Calculated properties

Within GGA-PBE, orthorhombic BaGd₂ZnO₅ (Pnma) is found to have a net magnetic moment of 0.00 μB/atom.
monoclinic Al₄N₂PSb (Pm) was studied in BLYP, where its volume equals 17.1 Å³/atom.